bilayer NbReTe4 by r²SCAN+rVV10 → kn 42.7 GPa/nm, interlayer shear stiffness 18.1 GPa/nm, interlayer gap d_gap (nucleus to nucleus) 2.93 Å
2L-InSiTe₃ by r²SCAN+rVV10 → kn 39.6 GPa/nm, interlayer shear stiffness 12.7 GPa/nm, interlayer gap d_gap (nucleus to nucleus) 3.434 Å
bilayer HfSe3 by r²SCAN+rVV10 → kn 58.7 GPa/nm, interlayer shear stiffness 16.0 GPa/nm, interlayer gap d_gap (nucleus to nucleus) 3.20 Å
2L-MnSe₂ by r²SCAN+rVV10 → kn 49.1 GPa/nm, interlayer shear stiffness 15.0 GPa/nm, interlayer gap d_gap (nucleus to nucleus) 3.11 Å